Calculated properties

Calculations on CrMoTe4 (P1) with r2SCAN+rVV10 yield a magnetic moment per formula unit of 0.10 μB.